- Te in place of Si at the interface of Ti5Si3(10-11) on Si(001), 1.69×10¹⁴ per cm²: HSE06 (remark: the contact is strongly strained; a lone dopant may differ; an idealized interface; the same calculation in r2SCAN failed its lab check) energy of the substitutional solute deep inside the Si region, relative to the primary interface site 1.49 eV, energy change on moving the impurity from the main interface site to a substitutional site in the third atomic layer of Si 0.35 eV, relative energy (Si site in the 2nd Si atomic layer vs. main interface site) 0.00 eV, energy difference ΔE (Si site in the bulk-like region of Ti₅Si₃ minus main interfacial site) 0.63 eV
- Sb in place of Si at the interface of C49-TiSi2(021) on Si(110), 1.19×10¹⁴ per cm²: HSE06 (remark: the contact is strongly strained; an idealized interface; the same calculation in r2SCAN failed its lab check) energy of the substitutional solute deep inside the Si region, relative to the primary interface site 1.52 eV, energy change on moving the impurity from the main interface site to a substitutional site in the third atomic layer of Si 1.02 eV, energy difference ΔE for Si-site substitution in the first Si atomic layer, measured from the main interface site 0.00 eV, site energy of the impurity at a bulk Si lattice site in C49-TiSi₂ with respect to the main interface site 1.55 eV
- Ge/Si₀.₂₅Ge₀.₇₅(001) heterojunction with Cu incorporated interstitially at the interface, at a coverage of 1.59 × 10¹⁴ atoms cm⁻²: HSE06 (remark: another sort of site lies lower; the alloy is an ordered stand-in) energy of an interstitial in bulk Si₀.₂₅Ge₀.₇₅ relative to the main interface site -0.01 eV, ΔE (interface interstitial minus main interface site) 0.00 eV, relative energy (Ge site in the 2nd Ge atomic layer vs. main interface site) -0.02 eV, energy of an interstitial in bulk Ge relative to the main interface site 0.10 eV
- S replacing Ge or Si at the interface between Ge and the Si(110) substrate, at a coverage of 1.59 × 10¹⁴ atoms cm⁻²: r2SCAN energy of the substitutional solute deep inside the Si region, relative to the primary interface site 0.19 eV, energy of an interstitial in bulk Si relative to the main interface site 0.13 eV, energy on the substitutional site in the fifth atomic layer of Si relative to the main interface site 0.20 eV, energy change on moving the impurity from the main interface site to a substitutional site in the third atomic layer of Si 0.20 eV, energy difference ΔE for Si-site substitution in the first Si atomic layer, measured from the main interface site 0.14 eV, energy difference ΔE for Ge-site substitution in the first Ge atomic layer, measured from the main interface site 0.00 eV